Simulation summary

Within r2SCAN meta-GGA, YCoZn (Pnma) is found to have a cell volume V (12 atoms) of 216.0 Å³. Within BLYP, TlCu₂Se₂ (No. 139) is found to have a volume of the conventional unit cell of 247.2 Å³ and a number of formula units Z of 2. Within r2SCAN meta-GGA, MnTl₂Cl₅Br (No. 107) is found to have a volume of the conventional unit cell (Z = 2) of 478.0 Å³. Within GGA-PBEsol, ordered PbGe₀.₅Sn₀.₅ (No. 25) is found to have a volume of the conventional unit cell of 278.2 Å³ and a number of atoms in the cell of 8. Mo₂W (No. 69) was studied in r2SCAN meta-GGA, where its cell volume V (12 atoms) equals 188.7 Å³ and its volume per atom equals 15.73 Å³. Within r²SCAN+rVV10, GaAuBa₂N (No. 11) is found to have a cell volume V (10 atoms) of 262.2 Å³. HfScIn (P4/nmm) was studied in HSE06 hybrid DFT, where its unit cell volume (Z = 2) equals 142.7 Å³. Within r2SCAN meta-GGA, Ag₄Mg₂Sr (No. 139) is found to have a unit-cell volume (14 atoms) of 298.0 Å³. Sn₂Ni₂NbSc (No. 160) was studied in r²SCAN+rVV10, where its unit cell volume (hexagonal axes) equals 325.1 Å³ and its number of atoms in the cell equals 18. GaCa (No. 63) was studied in r2SCAN meta-GGA, where its cell volume V equals 205.7 Å³, its number of formula units Z equals 4 and its volume per atom equals 25.71 Å³. Within r²SCAN+D3(BJ)-ATM, LiH₄PCO₃ (No. 14) is found to have a volume of the unit cell of 388.6 Å³ and a number of atoms in the cell of 40. Pt2PbBi (P-6m2) was studied in r2SCAN meta-GGA, where its volume of the conventional unit cell equals 90.88 Å³ and its number of formula units Z equals 1. Within r²SCAN+rVV10, InMg₄PSe₄ (No. 186) is found to have a unit-cell volume of 520.4 Å³, a number of formula units Z of 2 and a volume per atom of 26.02 Å³. UN (Fm-3m) was studied in MACE-MPA-0 (machine-learned potential), where its conventional cell volume (8 atoms) equals 115.4 Å³. Bi₃Au₂Pd₄ (No. 12) was studied in r2SCAN meta-GGA, where its conventional cell volume equals 364.0 Å³ and its number of atoms in the cell equals 18. CSi7 (Pm) was studied in GGA-PBE, where its volume of the conventional unit cell equals 140.8 Å³ and its number of formula units Z equals 1.